First-principles data

When Sr3SnAs4 in No. 62 is calculated with r²SCAN+rVV10, the unit-cell volume (Z = 4) is 922.2 Å³ and the volume per atom is 28.82 Å³.
When HgCdTe2 in No. 12 is calculated with r2SCAN, the unit cell volume is 253.8 Å³ and the number of formula units Z is 2.
When Sc3Se2S2 in No. 12 is calculated with PBEsol, the unit-cell volume (14 atoms) is 301.4 Å³.
We ran PBEsol on Hg3BeS4 in No. 160 and found that its unit cell volume (hexagonal axes, 24 atoms) is 539.3 Å³.
When Co2GeSi in No. 31 is calculated with PET-OMat-S (machine-learned potential), the unit cell volume (8 atoms) is 99.99 Å³.
We ran PBEsol on TiTaCN in No. 160 and found that its unit cell volume (hexagonal axes, Z = 3) is 122.8 Å³ and its volume per atom is 10.23 Å³.
We ran r²SCAN+rVV10 on Rb2CuSbCl6 in No. 225 and found that its volume of the conventional unit cell (Z = 4) is 1066 Å³.
When MgZr2Al in No. 139 is calculated with TM, the volume of the conventional unit cell (Z = 2) is 160.9 Å³.
We ran HSE06 on Nb2WTaC4 in No. 8 and found that its unit cell volume is 177.7 Å³ and its number of formula units Z is 2.
We ran PET-OMATPES (a learned potential that was trained on r²SCAN), at its own relaxed structure and not DFT's on KBO2 (potassium metaborate) in No. 167 and found that its cell volume (hexagonal axes) is 1017 Å³ and its number of atoms in the cell is 72.
We ran PBE on NiIrGe in P4/nmm and found that its volume of the conventional unit cell (Z = 2) is 81.59 Å³.
We ran SCAN on CaTaO2N in Pmc21 and found that its unit cell volume (Z = 4) is 243.8 Å³.